At the r2SCAN level, PbFCl-type calcium chlorofluoride (at 300 K) shows a median mean free path Λ of thermal energy carriers of 4.8 nm, a median group velocity of heat-carrying phonons of 2.9 km/s and a median phonon scattering time for heat-carrying modes of 1.8 ps.